When Cu in dilute solid solution in TaW3 [Cmcm, No. 63] is calculated with r2SCAN meta-GGA, the Cu solution enthalpy is 1.74 eV, the dissolution energy of copper at saturation is 1.74 eV, the volume change per Cu solute atom is -2.3 Å3 and the excess of the dissolution enthalpy at saturation over its element-referenced value is 0.00 eV.